Calculated properties

| formula | symmetry | functional | result |
|---|---|---|---|
| TiPd<sub>3</sub>Au<sub>2</sub> | #65 | DFT-r2SCAN | unit-cell volume (12 atoms) 188.3 Å³ |
| CoAg<sub>2</sub>Cu<sub>2</sub> | #139 | DFT (LDA) | unit cell volume 128.0 Å³; number of atoms in the cell 10 |
| Rb2BiOF5 | I4mm | DFT-r2SCAN | unit cell volume (Z = 2) 355.7 Å³ |
| Zr<sub>4</sub>SiC<sub>3</sub> | #63 | DFT-r2SCAN | unit cell volume 459.2 Å³; number of formula units Z 4; volume per atom 14.35 Å³ |
| Ga<sub>2</sub>Al<sub>2</sub>PSb<sub>3</sub> | #42 | DFT (LDA) | unit cell volume 836.5 Å³; number of formula units Z 4 |
| Ba<sub>2</sub>TiSnO<sub>6</sub> | #225 | DFT-PBE | volume of the conventional unit cell 550.9 Å³; number of atoms in the cell 40 |
| Ti<sub>2</sub>Ag | #139 | EAM (force field) | volume of the conventional unit cell 107.4 Å³; number of atoms in the cell 6 |
| Y<sub>11</sub>Ga<sub>20</sub>AsO<sub>48</sub> | #1 | r2SCANh | unit cell volume 923.2 Å³; number of formula units Z 1; volume per atom 11.54 Å³ |